Calculated properties

Compound & Space group & Functional & Result \\
\hline
Au$_4$GeLa$_2$Zn$_3$ & P-4m2 & r2SCAN & total DOS at the Fermi energy calculated with SOC 0.53 per eV per atom \\
Ca$_2$Pt$_3$Sb & R-3m & r2SCAN & total DOS at the Fermi energy calculated with SOC 0.37 per eV per atom \\
LaRhSn$_2$ & Cmcm & r2SCAN & total DOS at the Fermi energy calculated with SOC 0.35 per eV per atom \\
AuGa$_4$Ni$_3$Y$_2$ & P-4m2 & r2SCAN & total DOS at the Fermi energy calculated with SOC 0.54 per eV per atom \\
BiScSe & P4/nmm & r2SCAN+rVV10 & total DOS at the Fermi energy calculated with SOC 0.48 per eV per atom \\
Co$_3$IrSc$_4$ & Pmmm & r2SCAN & total DOS at the Fermi energy calculated with SOC 0.25 per eV per atom; cohesive energy E$_c$ including the spin-orbit interaction 5.05 eV atom⁻¹ \\
MgPt3B & R-3m & r2SCAN & total DOS at the Fermi energy calculated with SOC 0.19 per eV per atom; cohesive energy E$_c$ including the spin-orbit interaction 5.24 eV atom⁻¹ \\
Ir$_2$MnZn & Fm-3m & r2SCAN & total DOS at the Fermi energy calculated with SOC 0.55 per eV per atom; cohesive energy E$_c$ including the spin-orbit interaction 4.69 eV atom⁻¹ \\
Fe$_5$MoTa$_6$ & Cmmm & r2SCAN & total DOS at the Fermi energy calculated with SOC 0.65 per eV per atom \\
AcBa$_2$N$_4$Np & P2/m & r2SCAN & total DOS at the Fermi energy calculated with SOC 0.24 per eV per atom \\
Pd$_5$Sb & C2/m & r2SCAN & total DOS at the Fermi energy calculated with SOC 0.48 per eV per atom \\
MgPd$_9$Ta$_2$ & I4/mmm & r2SCAN & total DOS at the Fermi energy calculated with SOC 0.25 per eV per atom \\
In$_4$Pt$_2$Sr & Pnma & r2SCAN & total DOS at the Fermi energy calculated with SOC 0.40 per eV per atom \\
Al$_2$FeHf & Pnma & r2SCAN & total DOS at the Fermi energy calculated with SOC 0.42 per eV per atom; cohesive energy E$_c$ including the spin-orbit interaction 4.76 eV atom⁻¹ \\
HfNb2N & P4/nmm & r2SCAN & total DOS at the Fermi energy calculated with SOC 0.56 per eV per atom; cohesive energy E$_c$ including the spin-orbit interaction 6.77 eV atom⁻¹ \\
AuMnTe$_2$ & R-3m & r2SCAN+rVV10 & total DOS at the Fermi energy calculated with SOC 0.24 per eV per atom \\
AuCa$_3$Zn$_8$ & R3m & r2SCAN & total DOS at the Fermi energy calculated with SOC 0.37 per eV per atom \\
Bi$_2$In$_3$Mg$_2$ & C2/m & r2SCAN+rVV10 & total DOS at the Fermi energy calculated with SOC 0.34 per eV per atom \\
C$_2$Ce$_2$Re & Pnma & r2SCAN & total DOS at the Fermi energy calculated with SOC 0.99 per eV per atom \\
FePd$_2$Pt$_5$ & I4/mmm & r2SCAN & total DOS at the Fermi energy calculated with SOC 0.83 per eV per atom \\
AgAu$_2$Ni & P4/mmm & r2SCAN & total DOS at the Fermi energy calculated with SOC 0.27 per eV per atom \\
Hf$_2$RuZr & P4/mmm & r2SCAN & total DOS at the Fermi energy calculated with SOC 0.84 per eV per atom; cohesive energy E$_c$ including the spin-orbit interaction 6.32 eV atom⁻¹ \\
SrPt2AlGe & P4/nmm & r2SCAN & total DOS at the Fermi energy calculated with SOC 0.56 per eV per atom \\
Ca2IrPtAl4 & Amm2 & r2SCAN & total DOS at the Fermi energy calculated with SOC 0.43 per eV per atom; cohesive energy E$_c$ including the spin-orbit interaction 4.60 eV atom⁻¹ \\
Ir$_3$Ni & P4/mmm & r2SCAN & total DOS at the Fermi energy calculated with SOC 0.98 per eV per atom; cohesive energy E$_c$ including the spin-orbit interaction 5.92 eV atom⁻¹ \\
Au$_5$Cu$_4$Mn & P4/mmm & r2SCAN & total DOS at the Fermi energy calculated with SOC 0.31 per eV per atom \\
B$_2$Ir$_5$Mg$_3$ & P4/mbm & r2SCAN & total DOS at the Fermi energy calculated with SOC 0.38 per eV per atom; cohesive energy E$_c$ including the spin-orbit interaction 5.41 eV atom⁻¹ \\
Ag$_3$Au$_4$In & I4/mmm & r2SCAN & total DOS at the Fermi energy calculated with SOC 0.26 per eV per atom \\
Al$_2$CaPdPt & P4/nmm & r2SCAN & total DOS at the Fermi energy calculated with SOC 0.43 per eV per atom \\
Ni3Pt & Imm2 & r2SCAN & total DOS at the Fermi energy calculated with SOC 1.06 per eV per atom; cohesive energy E$_c$ including the spin-orbit interaction 4.73 eV atom⁻¹ \\
Mn$_3$PtRh$_2$ & P-3m1 & r2SCAN & total DOS at the Fermi energy calculated with SOC 0.29 per eV per atom; cohesive energy E$_c$ including the spin-orbit interaction 4.75 eV atom⁻¹ \\
IrRhScSn & I-4m2 & r2SCAN & total DOS at the Fermi energy calculated with SOC 0.24 per eV per atom \\